Computed values

Compound & Space group & Case & Functional & Result \\
\hline
Ti3AuAl2 & No. 123 & (110) facet, 4.0 Å thin film & r2SCAN & E_vac − EF 4.09 eV \\
Ti5MnAl2 & No. 139 & - & r2SCAN & EFG Vzz (Mn) 4.36 ×10²¹ V/m²; EFG asymmetry (Mn) 0.00; abs(CQ) for Mn 34.8 MHz; position of the highest-frequency peak in the manganese NQR spectrum 10.4 MHz; EFG Vzz (Al) -0.89 ×10²¹ V/m²; EFG asymmetry (Al) 0.00 \\